Within AFQMC on the volume (with the RPA's size correction), the barium silver oxide BaAg<sub>2</sub>O<sub>2</sub> [P-3m1] is found to have an AFQMC equilibrium volume of 17.33 Å³ per atom, an AFQMC volume correction of 0.4 % and a B<sub>AFQMC</sub> of 81.3 GPa.